Calculated properties

We ran r2SCAN meta-GGA on NpAmO5 (No. 15) and found that its net moment is 4.00 μB/formula unit.
When Rb2NiP2 (No. 63) is calculated with r2SCAN meta-GGA, the net moment is 0.00 μB/formula unit.
When TiBr2Cl (No. 1) is calculated with HLE17 (remark: another spin order may be lower), the net moment is 1.0 μB/formula unit.
We ran r2SCAN meta-GGA on Be2Os(CN)6 (P-31m) and found that its net moment is 0.00 μB/formula unit.
We ran r2SCAN meta-GGA on LiHf2Al3 (R-3m) and found that its net moment is 0.00 μB/formula unit.
We ran r2SCAN meta-GGA on PtSnSi (No. 216) and found that its net moment is 0.00 μB/formula unit.
When TiTa2Mn3 (No. 123) is calculated with GAM, the net moment is 0.77 μB/formula unit.
When alpha-CaH2 is calculated with r2SCAN meta-GGA, the net moment is 0.00 μB/formula unit.
We ran DFT (PBEsol) on CoNiO3 (No. 148) and found that its net moment is 1.00 μB/formula unit.
We ran HISS on FeNb2S6 (No. 9) and found that its net moment is 0.00 μB/formula unit.
We ran DFT (PBEsol) on Sr2HfRuO6 (P4/mcc) (remark: another spin order may be lower) and found that its net moment is 1.99 μB/formula unit.
When Ba8MgGa2 (No. 44) is calculated with r2SCAN meta-GGA, the net moment is 2.24 μB/formula unit.